Calculated properties

Ac2ThSc3Bi4Sb2 [C2/m, No. 12], (10-1) facet by r2SCAN meta-GGA -> work function Φ 3.6 eV
Ti4CrSb2 [I4/mcm, No. 140] by r2SCAN + spin-orbit coupling -> MAE density 0.024 MJ/m³
Hf2Pt4Zn3 [C2/m, No. 12] by r2SCAN meta-GGA -> density of states at the Fermi energy 0.28 per eV per atom
AlVO4 [P-1, No. 2], O vacancy defect (Va(O)), lattice site 2i, frac. coords [0.16, 0.37, 0.67] by DD-RSH-CAM (remark: further charges may be stable) -> (2+/+) defect level above the top of the valence band 2.33 eV, (2+/+) defect level below the bottom of the conduction band 4.28 eV, (+/0) defect level above the top of the valence band 5.34 eV, (+/0) defect level below the bottom of the conduction band 1.27 eV
SrIr4In8 [I4/mmm, No. 139] by r2SCAN meta-GGA -> volume 20 Å^3/atom
Cs2CuP [Cmcm, No. 63] by r2SCAN+rVV10 -> modulus of elasticity in shear 6.5 GPa, elastic modulus (E) 17.9 GPa, Poisson's ratio (μ) 0.37, ρ_calc 4.70 g/cc, bulk modulus of elasticity 22.5 GPa, universal anisotropy 9.8
WMoTeSe3 [P-6m2, No. 187] by r2SCAN and r2SCAN+rVV10 -> ε(0) 14
YMgSn [I4/mmm, No. 139] by r2SCAN meta-GGA -> L* 74, CIELAB a* -2, CIE 1976 b* coordinate 3, C* 4
Lu3Mg2CrS8 [R-3m, No. 166] by Boltzmann equation in r2SCAN -> fraction of the phonon thermal conductivity carried by interband tunneling at 300 K (r2SCAN BTE) 2.19 %, mean fractional phonon linewidth at T = 300 K from r²SCAN Boltzmann transport calculations 1.05 %
SrCa2CoF8 [P2/m] by HSE06 hybrid DFT -> calculated direct gap Eg^dir 5.87 eV
AgSn2Se3S [R-3m, No. 166] by r2SCAN+rVV10 -> PDOS(EF) of silver 4d orbitals per eV per atom of Ag 0.072, PDOS(EF) of tin 5s orbitals per eV per atom of Sn 0.49, PDOS(EF) of tin 5p orbitals per eV per atom of Sn 0.032, PDOS(EF) of selenium 4p orbitals per eV per atom of Se 0.44, PDOS(EF) of sulfur 3p orbitals per eV per atom of S 0.41
NdMn6Ge6 [P6/mmm, No. 191] by r2SCAN meta-GGA -> PDOS(EF) of neodymium 5d orbitals per eV per atom of Nd 0.32, PDOS(EF) of manganese 3d orbitals per eV per atom of Mn 0.52, PDOS(EF) of germanium 4s orbitals per eV per atom of Ge 0.014, PDOS(EF) of germanium 4p orbitals per eV per atom of Ge 0.13
beta-NaTiP2O7 by r2SCAN+U -> Pugh ratio (K/G) 1.96, longitudinal elastic wave velocity (vl) 6.31 km/s, vt 3.48 km/s, average sound speed v_avg 3.88 km/s, TD 502 K, κL,min 1.4 W m-1 K-1
RbCrP2Se5S2 [C2, No. 5] by r2SCAN+rVV10 -> volume 26 Å^3/atom
PaCo3P [I4mm] by r2SCAN meta-GGA -> Re(ε) at 633 nm 9.9, absorptive part ε2 of the complex permittivity for 633 nm light 33
AlGaAs (Al content 81.25%)/AlAs heterojunction grown on Al0.4375Ga0.5625As(001) by HSE06 + spin-orbit coupling -> Ec(AlAs) - Ec(Al0.8125Ga0.1875As) -0.108 eV, Ev(Al0.8125Ga0.1875As) - Ev(AlAs) 0.112 eV, calculated energy gap of Al0.8125Ga0.1875As 1.977 eV, calculated energy gap of AlAs 1.980 eV
K3SrEu2O6 [C2/m, No. 12] by r2SCAN meta-GGA -> europium site moment 5.86 μ_B
BaSeBr [Immm] by DFT (PBEsol) (remark: without LO-TO splitting) -> top zone-centre optical mode 272 cm-1
Al2MoO4(SeO3)2 [Pnma, No. 62] by r2SCAN meta-GGA -> ΔE_hull 0.0 meV per atom, cohesive energy of the solid 5.07 eV/atom, ρ_calc 4.12 g/cc
LiTi2CO2 [Cmc2_1, No. 36], NM calculation by r2SCAN meta-GGA -> ρ_calc 4.22 g/cc, cohesive energy of the solid 6.29 eV/atom, electronic DOS g(EF) 0.202 per eV per atom
TiCu2Ga [P6_3/mmc, No. 194] by HSE06 hybrid DFT -> mean density of states in a window of roughly ±0.2 eV centred on EF 0.298 states/eV per atom
Fe5Ge [P-3m1, No. 164] by DFT (PBEsol) -> a-axis resistivity at 300 K 26 μΩ-cm, ρc(300 K) 24 μΩ-cm
InSiPSe [P63mc] by r2SCAN+rVV10 -> E_f -0.3 eV/atom
Mg14ZnSi [P-6m2, No. 187] by r2SCAN+rVV10 -> mean density of states in a window of roughly ±0.4 eV centred on EF 0.375 states/eV per atom
PtOF2 [Pca2_1, No. 29], two-dimensional (2D) nanosheet, number of layers: 1 by rVV10 -> energy of cleavage 0.3 J/m²
BaSrPd2Ag [C2] by PET-OMAD-S (machine-learned potential) -> maximum zone-centre vibrational frequency of the computational cell 161.4 cm-1, energy of mixing ΔE_mix (reference states: Sr2Pd2Ag and Ba2Pd2Ag, both in space group Immm) 8.430 meV per atom
Tl3La2CeTe6 [C2/m] by r2SCAN+rVV10 -> calculated band gap 1.0 eV
LuIn3 [Pm-3m, No. 221] by r2SCAN meta-GGA -> E_f -0.4 eV/atom
RuSi2 [Cmce, No. 64] by r2SCAN meta-GGA -> net magnetization 0.0 μB per atom
AgBr3 [R-3m, No. 166] by r2SCAN+rVV10 -> m*_DOS (electrons) 0.40 m₀, conduction band effective density of states Nc at 300 K 6.3e+18 per cm³, energy difference between the first and second conduction bands 3.88 eV, mh* 1.1 m₀, hole density-of-states effective mass 2.6 m₀, valence band effective density of states Nv at 300 K 1.1e+20 per cm³
α-quartz SiO2 [P3221], B on Si's site by HSE06 hybrid DFT -> net magnetic moment of the defect with charge +1 2 μ_B, net magnetic moment of the defect with charge 0 1 μ_B, net magnetic moment of the defect with charge -1 0 μ_B
Ca2Al2Sn2O9 [Pbcn, No. 60], Sn on the Al site (Sn(Al)), optimal growth conditions for forming the defect by r2SCAN with HSE06 band edges (remark: further charges may be stable) -> E_f(q = +1, EF = E_VBM) -1.93 eV, E_f(q = -1, EF = E_VBM) 6.96 eV